Simulation summary

Compound  Symmetry  System  Method  Remark  Result
MgMoN2  P63/mmc  at 12 GPa  PET-OMAD-S (machine-learned potential)  without LO-TO splitting  maximum zone-center phonon frequency (no LO-TO splitting) 832 cm⁻¹
C7H8Br2  P-1  -  HSE06  -  calculated minimum direct energy gap 2.82 eV; calculated band gap in the presence of spin-orbit coupling 2.69 eV
Sr2Pd3Ag  R-3m  -  r2SCAN  -  G 31.7 GPa; Young modulus 84.0 GPa; Poisson's ratio ν 0.33; theoretical density 7.95 g cm⁻³; bulk modulus under hydrostatic loading 80.7 GPa; A^U 0.37
Ba2SrCa3Te6  C2/m  electrons  HSE06 with spin–orbit coupling  -  (S²σ/τ)_max at T = 300 K 10 ×10¹⁰ W/(m K² s); (S²σ/τ)_max at T = 600 K 27 ×10¹⁰ W/(m K² s); (S²σ/τ)_max at T = 900 K 46 ×10¹⁰ W/(m K² s)
Y3IrSi3  C2/m  -  r2SCAN  -  ΔHf -1.00 eV/atom
Cd8Se7S  F-43m  -  the study of doping limits (r2SCAN, against HSE06's band edges)  -  n-type doping limit below the CBM -1.02 eV; VBM-referenced Fermi energy at the hole-doping limit -0.13 eV; minimum of the electron and hole doping limits -1.02 eV
Mn2Rh3Ge  P-3m1  -  r2SCAN  -  calculated energy gap 0.00 eV
CdCl2(0001)/Ge(111)  -  -  r2SCAN+rVV10  -  interfacial work of separation 0.324 J/m2; minimum distance across the interface d_min 3.64 Å; interface dipole Δ -0.125 eV